Calculated properties

Within MS2, K2NiF4-type Ba2ZrS4 is found to have a unit cell volume of 389.9 Å³ and a number of formula units Z of 2.
the indium vanadium oxide InVO3 [#148] was studied in DFT-PBEsol, where its unit cell volume (hexagonal axes, 30 atoms) equals 719.0 Å³.
the zirconium iodide ZrI4 [#215] was studied in rev-vdW-DF2, where its unit cell volume equals 232.1 Å³ and its number of formula units Z equals 1.
the Cr-Co-Zn compound Cr3Co4Zn [#166] was studied in DFT (r2SCAN), where its unit cell volume (hexagonal axes) equals 270.6 Å³, its number of formula units Z equals 3 and its volume per atom equals 11.28 Å³.
Within r2SCAN+rVV10, Sc2S3 [Fddd] is found to have a unit cell volume (Z = 16) of 1684 Å³.
Within MEAM (force field), Ni6Mn5Fe [C2/m] is found to have a unit cell volume of 279.7 Å³, a number of atoms in the cell of 24 and a volume per atom of 11.66 Å³.
Within DFT (r2SCAN), the cobalt indium gallium oxide CoIn2GaO6 [#38] is found to have a unit cell volume (20 atoms) of 229.8 Å³ and a volume per atom of 11.49 Å³.
Within hybrid DFT (HSE06), the yttrium scandium copper oxide YScCu2O4 [#164] is found to have a unit cell volume of 112.6 Å³ and a number of formula units Z of 1.
Within DFT (r2SCAN), SnRuSbO6 [#102] is found to have a unit cell volume of 207.9 Å³ and a number of atoms in the cell of 18.
CaNa2S2 [P-3m1] was studied in r2SCAN+D3(BJ), where its unit cell volume (5 atoms) equals 110.6 Å³.
Within DFT (r2SCAN), the sodium silver germanide NaAgGe [#44] is found to have a unit cell volume of 246.5 Å³ and a number of atoms in the cell of 12.
Within DFT (LDA), the Sr-Pd compound SrPd5 [#216] is found to have a unit cell volume (24 atoms) of 406.9 Å³.
chalcopyrite AgInSe2 was studied in DFT-PBE, where its unit cell volume (Z = 4) equals 463.2 Å³.
Within DFT (r2SCAN), the silver gold selenide AgAuSe2 [#14] is found to have a unit cell volume of 183.4 Å³ and a number of atoms in the cell of 8.
Within PET-OMat-S (machine-learned potential), the Sr-Mg-Au-Al compound SrMg2Au2Al2 [#166] is found to have a unit cell volume (hexagonal axes) of 477.6 Å³ and a number of formula units Z of 3.
TiSi2O6 [#2] was studied in r2SCAN+rVV10, where its unit cell volume equals 220.1 Å³ and its number of atoms in the cell equals 18.